Calculated properties

Crystal	Symmetry	System	Functional	Calculated E_gap [eV]
Nb-Au compound NbAu5	No. 65	-	r²SCAN+SOC	0.00
lithium calcium aluminum nitride LiCaAlN2	No. 14	-	HSE06	4.02
cesium rubidium chloride Cs5RbCl6	No. 12	-	r²SCAN+rVV10	5.43
ScSbO4	P21/c	-	HSE06	4.09
Sn3Ag3Y3SrBa2	No. 44	-1% biaxial strain in the (100) plane	r2SCAN	0.00
Cs2AsNO6	No. 25	-	GW (G₀W₀@HSE06)	6.43
barium cobalt silver carbide Ba2CoAgC	No. 123	at 3 GPa	vdW-DF2	0.00
α-zinc pyrovanadate	No. 15	-	HSE06	3.95